First-principles data

At the DFT (r2SCAN) level, the dichromium carbide (110) surface (No. 58) (Cr termination above Cr and 2 C) shows a work function of 4.16 eV.
At the DFT (r2SCAN) level, Ge3 Sr5 (No. 140) shows a density of 4.14 g/cm³, an energy above competing phases of 7 meV/atom, a cohesive energy of 3.24 eV/atom and a states at Fermi level of 0.25 per eV per atom.
According to DFT (r2SCAN), ZnNiCr4Se8 (F-43m) has a volume of 20.5 Å³/atom.
According to r2SCAN+U, Cl1 Cs2 I5 Pu1 (No. 8) has an energy above hull of 27 meV/atom and a density of 4.68 g/cm³.